Simulation summary

cubic HfWCu4 (F-43m) by PBEsol+SOC -> net magnetic moment 0.00 μB/atom
tetragonal Pt5Ni4Co (P4/mmm), [110], [001] shear strain component = +1.8% by r2SCAN -> net magnetic moment 0.73 μB/atom
Rb2K2P3 (Cmcm) by r2SCAN+rVV10 -> net magnetic moment 0.00 μB/atom
monoclinic K2AgPa2Se6 (C2/c) by r2SCAN+rVV10 -> net magnetic moment 0.09 μB/atom
Nb5Mo3 (Im-3m) by r2SCAN -> net magnetic moment 0.00 μB/atom
cubic HfBi (P213) by r2SCAN -> net magnetic moment 0.00 μB/atom
orthorhombic CdSc2O4 (Cmcm) by r2SCAN -> net magnetic moment 0.00 μB/atom
trigonal LiNiAmF6 (P-31c) by r2SCAN+U -> net magnetic moment 0.44 μB/atom